First-principles data

r²SCAN run on CaAg2P4O12 (P4/nbm) finished: formation energy = -2.2 eV/atom
HSE06+D3 run on TiSn3O8 (Immm) finished: magnetic moment = 0.0 μB/atom
r²SCAN run on Mg3PdAl3Sn2 (P-62m) finished: interband ε2 (3 eV) = 21, interband ε2 (5 eV) = 5.1
r²SCAN run on PbYCuS3 (Pnma) finished: energy above hull = 0.0 meV/atom, cohesive energy = 4.59 eV/atom, density = 5.79 g/cm³, formation energy with spin-orbit coupling = -1.262 eV/atom [experiment: PbYCuS3 (orthorhombic): density 5.818 g/cm³ (calculated from X-ray cell)]
r²SCAN run on FeRhAl2 (I4/mmm) finished: unscreened plasma energy of free electrons = 3.76 eV, least unscreened plasma energy over polarisations = 3.55 eV, lowest plasmon = 19.88 eV, plasmonic quality −ε1/ε2 at 633 nm = 0.22, sunlight absorbed by an opaque piece = 45 %, daylight through a 10 nm film = 26 %
r²SCAN run on Mo2CoRh (Pmmm) finished: width of hyperbolic range = 0.00 eV, mean interband ε2 from 800 to 2500 nm = 68
r2SCAN+U run on Fe2(SeO4)3 (R-3), at 300 K finished: frequency below which heat is carried (50%) = 48 cm-1, frequency below which heat is carried (90%) = 204 cm-1
r2SCAN+rVV10 run on Y4TeS2 (R-3m) finished: formation energy = -1.8 eV/atom
r²SCAN run on CsPr(CO3)2 (P-1) finished: shear modulus = 20.1 GPa, Young's modulus = 52.6 GPa, Poisson ratio = 0.31, density = 4.34 g/cm³, hydrostatic bulk modulus = 43.8 GPa, universal anisotropy index = 1.1
r²SCAN run on Dy2Au3Ga5 (Cmc2_1) finished: density = 11.11 g/cm³, energy above competing phases = -10 meV/atom, states at Fermi level = 0.29 per eV per atom
PET-OMat-S (machine-learned potential) run on PtSTe (F-43m) (remark: without LO-TO splitting) finished: highest zone-center phonon = 334 cm-1
r2SCAN+rVV10 shifted to the HSE06 gap run on IrV2S6 (P-1) finished: calculated onset above band gap = 0.07 eV, onset of direct absorption at 10 per μm = 1.52 eV, direct absorption at 589 nm = 24 per μm, efficiency of an ideal solar cell 0.5 μm thick by direct absorption = 31.4 %
r²SCAN run on Th2Rh5Ge2 (P4/mmm) finished: resistivity times mean free path along worst axis = 44.1 ×10⁻¹⁶ Ω m²
HSE run on NiTh6Cl15 (Im-3m) finished: calculated least direct gap = 0.54 eV
isotropic Eliashberg theory in r2SCAN run on Nb4NiGa (P4/mcc) finished: superconducting temperature by isotropic Eliashberg theory in r2SCAN, with any correction for spin-orbit coupling = 3.9 K
r²SCAN run on ScHf2Si2 (P4/mbm) finished: elastic constant (C11) = 262 GPa, elastic constant (C12) = 58.3 GPa, elastic constant (C13) = 89.4 GPa, elastic constant (C33) = 197 GPa, elastic constant (C44) = 115 GPa, elastic constant (C66) = 83.4 GPa